At the r²SCAN+rVV10 and r²SCAN level, Sr3Ge2As4 (#14) shows a strongest IR peak position of 253 cm-1, an IR intensity of the most intense mode of 268 km/mol, an IR intensity summed over all modes of 2217 km/mol and a highest polar LO phonon frequency of 280 cm-1.